{"compound": "Sr2NpHfO6", "space_group": "C2/m", "method": "r2SCAN+U", "net magnetic moment per formula unit [μB]": 0.00}
{"compound": "Gd₂LaNi₉", "space_group": "No. 166", "method": "PBE+U", "net magnetic moment per formula unit [μB]": 13.36}
{"compound": "BaV₂As₂", "space_group": "No. 139", "method": "GGA-PBEsol", "net magnetic moment per formula unit [μB]": 0.00}
{"compound": "CrTa₂O₆", "space_group": "No. 14", "method": "r2SCAN+U", "net magnetic moment per formula unit [μB]": 0.00}
{"compound": "Na₂MgSiO₄", "space_group": "No. 33", "method": "r²SCAN", "net magnetic moment per formula unit [μB]": 0.00}
{"compound": "BaSrCaFeS₆", "space_group": "No. 216", "method": "vdW-DF-cx", "remark": "another spin order may be lower", "net magnetic moment per formula unit [μB]": 2.90}
{"compound": "GdCuInO₄", "space_group": "No. 107", "method": "LAK", "remark": "another spin order may be lower", "net magnetic moment per formula unit [μB]": 7.10}
{"compound": "LiBa₂AlSi₂", "space_group": "No. 25", "method": "r²SCAN", "net magnetic moment per formula unit [μB]": 0.00}
{"compound": "Ag₄VO₄", "space_group": "No. 82", "method": "r2SCAN+rVV10", "net magnetic moment per formula unit [μB]": 0.00}
{"compound": "CuFeS2", "space_group": "I-4", "method": "GGA-PBEsol", "net magnetic moment per formula unit [μB]": 0.00}
{"compound": "NaVO(PO4)", "space_group": "Pnma", "method": "r2SCAN+U", "net magnetic moment per formula unit [μB]": 0.00}
{"compound": "CaMnBiBr", "space_group": "No. 25", "method": "GGA-PBEsol", "remark": "not the ground state", "net magnetic moment per formula unit [μB]": 4.91}
{"compound": "Sc₄ZrN₅", "space_group": "No. 87", "method": "r2SCAN+rVV10", "net magnetic moment per formula unit [μB]": 0.00}
{"compound": "Be₅ZnAs₂Se₃", "space_group": "No. 44", "method": "r2SCAN+rVV10", "net magnetic moment per formula unit [μB]": 0.00}
{"compound": "CoNi₃Si₂", "space_group": "No. 164", "method": "r²SCAN", "net magnetic moment per formula unit [μB]": 0.00}
{"compound": "Hf₂MnS₄", "space_group": "No. 12", "method": "HSE", "remark": "other calculations of this phase find no net moment", "net magnetic moment per formula unit [μB]": 4.21}